When Li5Zn2Al in R-3m is calculated with DFT (PBE), the volumetric mass density is 2.55 g/cm³, the E_compound − E_competing phases is 4 meV per atom, the cohesive energy per atom is 1.89 eV/atom and the density of states at the Fermi level is 0.36 per eV per atom. When CsCrCl4 in C2/c is calculated with DFT (PBE), the volumetric mass density is 2.68 g/cm³, the E_compound − E_competing phases is 34 meV per atom and the cohesive energy per atom is 3.25 eV/atom. When Lu2Au2Sn in P4_2/mnm is calculated with r2SCAN meta-GGA, the volumetric mass density is 13.01 g/cm³, the E_compound − E_competing phases is 38 meV per atom, the cohesive energy per atom is 4.62 eV/atom and the density of states at the Fermi level is 0.26 per eV per atom. When Y5Si3Te12 in P2/m is calculated with r2SCAN+rVV10, the volumetric mass density is 5.07 g/cm³, the E_compound − E_competing phases is 6 meV per atom and the cohesive energy per atom is 4.40 eV/atom. We ran DFT (PBEsol) on ScAl7 in Fm-3m and found that its volumetric mass density is 2.90 g/cm³ and its density of states at the Fermi level is 0.52 per eV per atom. We ran r2SCAN meta-GGA on AlTa3O8 in Cmmm and found that its volumetric mass density is 8.80 g/cm³, its E_compound − E_competing phases is 38 meV per atom and its cohesive energy per atom is 7.19 eV/atom. We ran r2SCAN meta-GGA on Cd3Zn in R-3m and found that its volumetric mass density is 8.19 g/cm³, its E_compound − E_competing phases is 80 meV per atom, its cohesive energy per atom is 1.09 eV/atom and its density of states at the Fermi level is 0.35 per eV per atom. We ran r2SCAN meta-GGA on GdNi4P2 in P4_2/mnm and found that its volumetric mass density is 8.37 g/cm³, its cohesive energy per atom is 5.03 eV/atom and its density of states at the Fermi level is 0.73 per eV per atom. When Hf2FeSi2 in P4/mbm is calculated with r2SCAN meta-GGA, the volumetric mass density is 9.83 g/cm³, the E_compound − E_competing phases is 41 meV per atom, the cohesive energy per atom is 6.05 eV/atom and the density of states at the Fermi level is 0.33 per eV per atom. When Y2Ti3MoO12 in P2_1/c is calculated with r2SCAN meta-GGA, the volumetric mass density is 4.92 g/cm³ and the E_compound − E_competing phases is 4 meV per atom. We ran r2SCAN+rVV10 on Zr5FeSn2 in I4/mcm and found that its volumetric mass density is 7.34 g/cm³, its E_compound − E_competing phases is 32 meV per atom, its cohesive energy per atom is 5.67 eV/atom and its density of states at the Fermi level is 0.74 per eV per atom. We ran r2SCAN meta-GGA on W12HgC11 in P-6m2 and found that its volumetric mass density is 15.91 g/cm³, its E_compound − E_competing phases is 60 meV per atom, its cohesive energy per atom is 7.60 eV/atom and its density of states at the Fermi level is 0.15 per eV per atom. When NaCoN in P4_2/mmc is calculated with r2SCAN meta-GGA, the volumetric mass density is 3.53 g/cm³, the E_compound − E_competing phases is 106 meV per atom and the cohesive energy per atom is 3.52 eV/atom. When Rb2As3 in Fmmm is calculated with r2SCAN meta-GGA, the volumetric mass density is 3.67 g/cm³, the E_compound − E_competing phases is -28 meV per atom and the cohesive energy per atom is 2.57 eV/atom. We ran r2SCAN meta-GGA on Ti6Co8Ni8Si7 in Fm-3m and found that its volumetric mass density is 6.98 g/cm³, its E_compound − E_competing phases is 61 meV per atom, its cohesive energy per atom is 5.29 eV/atom and its density of states at the Fermi level is 0.89 per eV per atom. We ran r2SCAN meta-GGA on AlRuO4 in Pnc2 and found that its volumetric mass density is 5.52 g/cm³, its E_compound − E_competing phases is 19 meV per atom and its cohesive energy per atom is 5.51 eV/atom.